First-principles data

Within r²SCAN, KBeCmF6 (P21/m) is found to have a volume of the conventional unit cell of 251.6 Å³ and a number of atoms in the cell of 18.
Within PBEsol, LiMgTeI (R3m) is found to have a volume of the conventional unit cell (hexagonal axes) of 393.5 Å³ and a number of formula units Z of 3.
BiOF (Pnma) was studied in r2SCAN+rVV10, where its volume of the conventional unit cell equals 170.8 Å³ and its number of formula units Z equals 4.
Within PBE, MnFePtNi (Pmmm) is found to have a volume of the conventional unit cell (Z = 1) of 52.42 Å³.
Within r²SCAN, Y4Fe3B6 (C2/m) is found to have a volume of the conventional unit cell of 361.7 Å³, a number of formula units Z of 2 and a volume per atom of 13.91 Å³.
Li$_2$Te (P4/nmm) was studied in r²SCAN, where its volume of the conventional unit cell (Z = 2) equals 129.7 Å³.
Within r²SCAN, CaHfO (Cm) is found to have a volume of the conventional unit cell of 2608 Å³ and a number of atoms in the cell of 156.
Within r2SCAN+rVV10, Na$_2$CoS$_2$ (Ibam) is found to have a volume of the conventional unit cell (20 atoms) of 397.4 Å³ and a volume per atom of 19.87 Å³.